cubic Rb₃Sn₄Br₁₂ (space group #204)
functional: r2SCAN+rVV10
E_form: -1.2 eV per atom

tetragonal LaNiAs₂ (space group #119)
functional: r2SCAN meta-GGA
remark: metallic, and in good metals electrons carry most of the heat
Pugh's ductility index (B/G): 1.66
longitudinal wave velocity: 5.05 km s⁻¹
transverse sound velocity: 2.92 km s⁻¹
vm: 3.24 km s⁻¹
Debye temp.: 353 K
theoretical minimum κL: 0.81 W m⁻¹ K⁻¹

monoclinic Pd₈AlSi₂ (space group #12)
functional: r2SCAN meta-GGA
number of 4d electrons per palladium atom in filled states: 9.3
occupied Pd 4d band center relative to the Fermi level: -3.19 eV
number of 3p electrons per aluminum atom in filled states: 2.1
occupied Al 3p band center relative to the Fermi level: -3.42 eV
number of 3p electrons per silicon atom in filled states: 2.6
occupied Si 3p band center relative to the Fermi level: -4.64 eV

trigonal Ba₂PdCrO₆ (space group #164)
functional: r2SCAN meta-GGA
mean Bader charge on barium atoms: 1.65 e
mean Bader charge on palladium atoms: 1.33 e
mean Bader charge on chromium atoms: 1.98 e
mean Bader charge on oxygen atoms: -1.10 e

triclinic BaP₈ (space group #2), Hᵢ center
functional: HSE06 hybrid DFT
(-/+) CTL above the VBM: 1.05 eV
(-/+) CTL below the CBM: 0.40 eV

SrCa2WN4 (space group Pmn21)
functional: r2SCAN meta-GGA
energy offset between the first and second valence bands: 0.00 eV

Zr3S5Se (space group P3m1)
functional: r2SCAN+D3(BJ)
volume: 23 Å³ per atom

cubic Mg₃MnCo₂ (space group #227)
functional: r2SCAN meta-GGA
number of 3d electrons per manganese atom in filled states: 5.8
occupied Mn 3d band center relative to the Fermi level: -2.62 eV
number of 3d electrons per cobalt atom in filled states: 8.0
occupied Co 3d band center relative to the Fermi level: -2.12 eV

Fm3̄m NaI (100)/P4/nmm BaHI (001)
functional: r2SCAN+rVV10
ideal work of separation (W_sep): 0.361 J m⁻²
minimum atom–atom distance between film and substrate: 3.05 angstrom
interface dipole potential: -0.754 eV

ε-FeSi (space group P213), Ni substituting for Fe, 1 in 16
functional: TASK
remark: doubtful: the moment doesn't fit the electron count, so bands are partly filled on this k-mesh
net spin magnetic moment per cell: 15.51 Bohr magnetons
highest spin magnetic moment among all atomic sites: 1.462 Bohr magnetons

orthorhombic Rb₃LuP₂ (space group #72)
functional: HSE06 hybrid DFT
calculated electronic band gap: 1.5 eV

orthorhombic Sr₃Al₂SnGe(1 0 0) surface (space group #44), t_film = 8.7 Å
functional: v2-sregTM
work function φ: 3.3 eV

orthorhombic BaMgS₂ (space group #59)
functional: r2SCAN+rVV10 shifted to the HSE06 gap
zero-frequency electronic refractive index: 2.15
electronic dielectric constant: 4.61
index of refraction at 589 nm: 2.23
Δn(λ → ∞): 0.046
refractive-index anisotropy at 589 nm: 0.056
Abbe number: 19

monoclinic Rb₂TlNpBr₆ (space group #14)
functional: r2SCAN+rVV10
E_hull: 44 meV atom⁻¹
atomization energy per atom: 3.55 eV per atom
ρ_calc: 4.81 g cm⁻³
E_form (SOC): -1.721 eV per atom

monoclinic Tl₃Bi₂SbSe₆ (space group #12)
functional: r2SCAN+rVV10
number of 6s electrons per thallium atom in filled states: 1.9
occupied Tl 6s band center relative to the valence band maximum: -5.11 eV
number of 6p electrons per thallium atom in filled states: 1.0
number of 6s electrons per bismuth atom in filled states: 2.0
occupied Bi 6s band center relative to the valence band maximum: -10.79 eV
number of 6p electrons per bismuth atom in filled states: 2.3

monoclinic K₂Zr₆O₁₃ (space group #12)
functional: r2SCAN meta-GGA
volume: 16 Å³ per atom

cubic LaAgAu₂ (space group #225), 197Au Mössbauer effect
functional: r2SCAN meta-GGA
QS(Au): 0.00 mm/s

monoclinic LiPtF₅ (space group #15)
functional: r2SCAN shifted to the HSE06 gap
calculated absorption edge offset above Eg: 0.80 eV
direct absorption edge (α = 10 μm⁻¹): 3.63 eV
α_dir(589 nm): 0.00 per μm
ideal solar cell efficiency for a 0.5 μm thick absorber with direct absorption only: 3.1 %

orthorhombic RbSr₄(BO₃)₃ (space group #40), electrons as charge carriers
functional: HSE06 with spin–orbit coupling
absolute Seebeck coefficient S(T = 600 K) at doping level N = 1e+18 cm⁻³: -487 μV K⁻¹
absolute Seebeck coefficient S(T = 600 K) at doping level N = 1e+19 cm⁻³: -292 μV K⁻¹
absolute Seebeck coefficient S(T = 600 K) at doping level N = 1e+20 cm⁻³: -121 μV K⁻¹

tetragonal MgCdGe₂P₄(1 1 0) surface (space group #82), outermost layer P, subsurface CdGe, from the bulk band edges
functional: r2SCAN meta-GGA
surface ionization potential (IP): 5.6 eV

tetragonal Be₂SeS(1 0 3) surface (space group #122), outermost layer half a plane of Be, subsurface Se, from the bulk band edges
functional: HSE06 hybrid DFT
surface electron affinity (EA): 3.1 eV

monoclinic KUVO₆ (space group #14)
functional: r2SCAN meta-GGA
elastic tensor component C44: 36.8 GPa
elastic tensor component C55: 13.1 GPa
elastic tensor component C66: 11.4 GPa
elastic tensor component C15: -7.2 GPa
elastic tensor component C25: -11.5 GPa
elastic tensor component C35: -22.1 GPa

orthorhombic Cu₂AlF₆ (space group #58)
functional: r2SCAN+U
volume: 12 Å³ per atom

Co3Si5 (space group R-3m)
functional: r2SCAN meta-GGA
volume: 12 Å³ per atom